Calculated properties

Within r2SCAN, In3Ru on amorphous ZrO2 (remark: a learned potential made the glass) is found to have a work function of the parted electrode of 4.050 eV and a unrelaxed work of separation of 0.435 J/m².

single-layer SnO/TaS2 was studied in r²SCAN+rVV10, where its unrelaxed work of separation equals 0.259 J/m², its spacing equals 3.436 Å, its work function of the contact equals 6.127 eV and its change of vacuum level on adding the sheet equals -0.686 eV.

tetragonal MgAu2S2 (space group I4_1/amd) was studied in r²SCAN+rVV10, where its volume equals 20.4 Å³/atom.

orthorhombic BiO2 (space group Pmc2_1) was studied in r2SCAN, where its electron Frohlich coupling equals 2.52, its electron polaron binding equals 116 meV, its hole Frohlich coupling equals 4.59, its hole polaron binding equals 223 meV and its mean longitudinal polar phonon equals 46 meV.

orthorhombic TiBiSb (space group Fmmm) was studied in r2SCAN, where its electrons per atom (filled shells, Ti 3d) equals 3.0, its band centre from the Fermi level (filled shells, Ti 3d) equals -1.65 eV, its electrons per atom (filled shells, Bi 6s) equals 1.8, its band centre from the Fermi level (filled shells, Bi 6s) equals -11.32 eV, its electrons per atom (filled shells, Bi 6p) equals 3.3 and its band centre from the Fermi level (filled shells, Bi 6p) equals -3.24 eV.

Within r2SCAN, monoclinic Mg7Al3 (space group C2/m) is found to have a bulk modulus of 50 GPa.

Within r2SCAN, monoclinic Sc3CuGe3 (space group C2/m) is found to have a shear modulus of 64.8 GPa, a Young's modulus of 160 GPa, a Poisson ratio of 0.24, a density of 5.52 g/cm³, a hydrostatic bulk modulus of 102 GPa and a universal anisotropy index of 0.10.

Within HSE06, monoclinic Ag2CdSnSe3S (space group Cm) is found to have a calculated band gap of 0.82 eV.

Within r2SCAN, orthorhombic La4GaAl3 (space group Pmm2) is found to have a hydrostatic bulk modulus of 44.5 GPa.

rhombohedral Na3Ag3As2 (space group R-3m) (+3.6% uniaxial strain along [1-100]) was studied in r2SCAN, where its volume equals 23.4 Å³/atom.

Within optB88-vdW, CaRu2GeAs (space group I4mm) is found to have a lowest optical phonon at the zone centre (negative if imaginary) of 127.4 cm⁻¹.

Within r²SCAN+rVV10, the cubic TmSb(111) surface (space group Fm-3m) (terminated by half a layer of Sb over Tm) is found to have a tensile surface stress averaged over directions of -0.1 N/m.